DFT results

crystal  space group  theory  result
Co$_3$NiSi$_4$Ti$_2$  C222  HISS  unit-cell volume (Z = 2) 243.9 Å³; volume per atom 12.20 Å³
HgPb$_3$Se$_6$Sn$_2$  C2/m  HSE12  unit cell volume (Z = 2) 673.0 Å³
S$_2$Sc$_3$Si  Immm  r²SCAN  cell volume V 224.6 Å³; number of formula units Z 2; volume per atom 18.72 Å³
AlAm$_3$FeS$_7$  P6$_3$  r²SCAN  volume of the conventional unit cell 522.7 Å³; number of formula units Z 2; volume per atom 21.78 Å³
Ni$_{15}$Pr$_2$  R-3m  r²SCAN  volume of the unit cell (hexagonal axes, 51 atoms) 649.7 Å³; volume per atom 12.74 Å³
rock-salt BaO  Fm-3m  rigid-ion Morse (force field)  unit cell volume (Z = 4) 166.5 Å³
MoO$_{12}$W$_3$  P4  PBEsol  cell volume 216.4 Å³; number of atoms in the cell 16
hexagonal Gd$_2$O$_3$  P-3m1  MACE-MPA-0 (machine-learned potential)  conventional cell volume 72.16 Å³; number of formula units Z 1; volume per atom 14.43 Å³